DFT-r2SCAN gives potassium dichloroiodate(I) (KICl₂) in R-3m, no. 166 a volume of the conventional unit cell (hexagonal axes, 12 atoms) of 388.1 Å³.

DFT-r2SCAN gives Hf2TaC3 in P-3m1 a volume of the conventional unit cell of 71.71 Å³, a number of atoms in the cell of 6 and a volume per atom of 11.95 Å³.

DFT-r2SCAN predicts that La2LiCuSi2 in P-6m2 has a volume of the conventional unit cell of 133.7 Å³ and a number of formula units Z of 1.

DFT-HSE06 gives pyrochlore yttrium dititanate in Fd-3m, no. 227 a volume of the conventional unit cell of 1020 Å³, a number of atoms in the cell of 88 and a volume per atom of 11.59 Å³.

DFT-PBEsol gives Cd₃SnO in Pm-3m, no. 221 (remark: doubtful) a volume of the conventional unit cell (5 atoms) of 99.48 Å³.

DFT-r2SCAN predicts that Na₇CN₂ in C2/m, no. 12 has a volume of the conventional unit cell of 2952 Å³, a number of formula units Z of 12 and a volume per atom of 24.60 Å³.

GFN1-xTB (tight binding) gives alpha-titanium a volume of the conventional unit cell of 36.59 Å³, a number of atoms in the cell of 2 and a volume per atom of 18.30 Å³.

DFT-PBEsol gives Au3Al5 in Pmmm a volume of the conventional unit cell (Z = 1) of 129.1 Å³.

DFT-r2SCAN gives Fe(OH)2F in Cc a volume of the conventional unit cell of 200.2 Å³, a number of atoms in the cell of 24 and a volume per atom of 8.340 Å³.

DFT (LDA) gives WPtS₄ in P2/m, no. 10 a volume of the conventional unit cell of 105.2 Å³, a number of formula units Z of 1 and a volume per atom of 17.54 Å³.

DFT (LDA) predicts that C₂HgN₂Te₂ in P2₁/c, no. 14 has a volume of the conventional unit cell (14 atoms) of 332.2 Å³.

DFT-r2SCAN predicts that NpGe₂Si in P4/mmm, no. 123 has a volume of the conventional unit cell (Z = 1) of 73.24 Å³ and a volume per atom of 18.31 Å³.

DFT-r2SCAN gives potassium fluoride (KF) in Fm-3m, no. 225 a volume of the conventional unit cell of 150.4 Å³, a number of formula units Z of 4 and a volume per atom of 18.80 Å³.

DFT-PBEsol predicts that zinc aluminate spinel has a volume of the conventional unit cell of 531.0 Å³, a number of atoms in the cell of 56 and a volume per atom of 9.482 Å³.

DFT-r2SCAN predicts that Ni₅Sn in C2/m, no. 12 has a volume of the conventional unit cell (12 atoms) of 142.8 Å³.

r²SCAN+rVV10 gives Y6P2Te3S in C2/m a volume of the conventional unit cell (24 atoms) of 609.1 Å³.

EAM (force field) predicts that FeCo₈ in I4/mmm, no. 139 has a volume of the conventional unit cell (18 atoms) of 201.6 Å³ and a volume per atom of 11.20 Å³.

DFT-HSE06 gives NaPb₂LaSe₄ in I4/mmm, no. 139 a volume of the conventional unit cell (16 atoms) of 460.5 Å³.

DFT-r2SCAN predicts that NbMoAs2S4 in P21/c has a volume of the conventional unit cell of 664.0 Å³ and a number of formula units Z of 4.

DFT (LDA) predicts that PbTiAs₂O₈ in C2/m, no. 12 has a volume of the conventional unit cell (24 atoms) of 322.6 Å³.

DFT-PBEsol gives Pd3Ge in Pmmn a volume of the conventional unit cell (8 atoms) of 115.6 Å³.

r²SCAN+rVV10 gives Ag2MgGeTe4 in I-42m a volume of the conventional unit cell of 503.7 Å³, a number of formula units Z of 2 and a volume per atom of 31.48 Å³.

DFT-PBE gives InGaScSb₃ in I4mm, no. 107 a volume of the conventional unit cell of 329.3 Å³ and a number of atoms in the cell of 12.

DFT-r2SCAN gives CdRuNi2C in P4/mmm a volume of the conventional unit cell (5 atoms) of 60.02 Å³.

r²SCAN+rVV10 gives Cu₂SiTe₃ in Cmc2₁, no. 36 a volume of the conventional unit cell of 614.6 Å³, a number of formula units Z of 4 and a volume per atom of 25.61 Å³.

SevenNet-l3i5 (machine-learned potential) predicts that LiGaSeS in I2₁2₁2₁, no. 24 has a volume of the conventional unit cell (Z = 4) of 354.9 Å³ and a volume per atom of 22.18 Å³.

DFT-r2SCAN gives TiTaMnCo in P4mm, no. 99 a volume of the conventional unit cell of 54.84 Å³ and a number of atoms in the cell of 4.

DFT-PBEsol gives Be2STe in I-42d a volume of the conventional unit cell of 283.7 Å³ and a number of formula units Z of 4.

DFT-r2SCAN predicts that Mg₂Sc₂Au₄B in I4/mmm, no. 139 has a volume of the conventional unit cell of 318.4 Å³, a number of atoms in the cell of 18 and a volume per atom of 17.69 Å³.

PET-MAD-S 1.6 (machine-learned potential) predicts that ScTiCN in R3m, no. 160 has a volume of the conventional unit cell (hexagonal axes, Z = 3) of 130.1 Å³ and a volume per atom of 10.84 Å³.

DFT (LDA) predicts that CdSn₅O₆ in Pmm2, no. 25 has a volume of the conventional unit cell of 199.1 Å³ and a number of atoms in the cell of 12.

DFT-r2SCAN gives CaC₃H₃Br₂ in P-3, no. 147 a volume of the conventional unit cell of 298.8 Å³ and a number of atoms in the cell of 18.